Calculated properties

We ran r2SCAN+rVV10 on KNaBr2 [R-3m] and found that its hull distance is 13 meV atom⁻¹, its cohesive energy (E_coh) is 3.13 eV atom⁻¹ and its volumetric mass density is 3.06 g/cm^3. We ran GAM on RuCo2NiGe2 [No. 156] and found that its theoretical E_gap is 0.00 eV. When ScAlB3 [No. 166] is calculated with r2SCAN, Reuss's bound at 300 K, the Reuss bulk modulus K_R at room temperature (r2SCAN) is 165.1 GPa. When Ba2LaTaO6 [No. 87] is calculated with HSE06 hybrid DFT, the softest optical mode frequency at q = 0 (negative if unstable) is -53.67 cm⁻¹. We ran r2SCAN meta-GGA on Sr2Cu2ZnAl [No. 72] and found that its hyperbolic window width is 0.00 eV and its average interband contribution to Im(ε) in the 800–2500 nm range is 29. We ran r2SCAN+rVV10 on the (001) surface plane of La3Y2ScTe6 [No. 12] (terminated by a half layer of Sc, with Te beneath) and found that its direction-averaged surface stress (tensile positive) is 0.4 N/m. When ZrTiSi [No. 139] is calculated with r2SCAN meta-GGA, the single-crystal elastic constant C11 is 186 GPa, the single-crystal elastic constant C12 is 132 GPa, the single-crystal elastic constant C13 is 66.9 GPa, the single-crystal elastic constant C33 is 307 GPa, the single-crystal elastic constant C44 is 91.8 GPa and the single-crystal elastic constant C66 is 135 GPa. When V2As [No. 64] is calculated with r2SCAN meta-GGA, the V 3d contribution to N(E_F) in states per eV per V atom is 0.63, the As 4s contribution to N(E_F) in states per eV per As atom is 0.007 and the As 4p contribution to N(E_F) in states per eV per As atom is 0.037.